Calculations on monoclinic Rb₃AcNp₂Te₆ [C2/m, monoclinic] with r2SCAN+rVV10 yield an effective DOS Nv (T = 300 K) of 1.4e+19 per cm³, a valence-band separation Ev1 − Ev2 within the VBM spin channel of 0.09 eV and an energy separation between the spin-up and spin-down valence-band maxima of 0.91 eV.
With r2SCAN+U, we obtain for cubic Rb₂KWF₆ [Fm-3m, cubic] an effective DOS Nv (T = 300 K) of 3e+21 per cm³ and a valence-band separation Ev1 − Ev2 within the VBM spin channel of 0.00 eV.
With r2SCAN+U, we obtain for rhombohedral ZnNiFe₄O₈ [R3m, rhombohedral] an effective DOS Nv (T = 300 K) of 1.4e+21 per cm³, a valence-band separation Ev1 − Ev2 within the VBM spin channel of 0.00 eV and an energy separation between the spin-up and spin-down valence-band maxima of 0.60 eV.
Calculations on orthorhombic Ba₅AlRh₂O₁₁ [Pnma, orthorhombic] with r2SCAN yield an effective DOS Nv (T = 300 K) of 1.6e+20 per cm³, a valence-band separation Ev1 − Ev2 within the VBM spin channel of 0.00 eV and an energy separation between the spin-up and spin-down valence-band maxima of 0.36 eV.
With r2SCAN+rVV10, we obtain for monoclinic CeSe₂Cl₂ [C2/m, monoclinic] an effective DOS Nv (T = 300 K) of 5.8e+20 per cm³ and an energy separation ΔE to the next valence band of 0.56 eV.
With r2SCAN+U+rVV10, we obtain for monoclinic RbBiCrCl₆ [C2, monoclinic] an effective DOS Nv (T = 300 K) of 4.9e+20 per cm³, a valence-band separation Ev1 − Ev2 within the VBM spin channel of 0.84 eV and an energy separation between the spin-up and spin-down valence-band maxima of 1.90 eV.
Calculations on monoclinic CePmCl₅ [P2₁/m, monoclinic] with r2SCAN+U yield an effective DOS Nv (T = 300 K) of 4e+20 per cm³ and a valence-band separation Ev1 − Ev2 within the VBM spin channel of 0.00 eV.
With r2SCAN+U, we obtain for HgMnF6 [R-3] an effective DOS Nv (T = 300 K) of 6.9e+20 per cm³, a valence-band separation Ev1 − Ev2 within the VBM spin channel of 0.00 eV and an energy separation between the spin-up and spin-down valence-band maxima of 0.08 eV.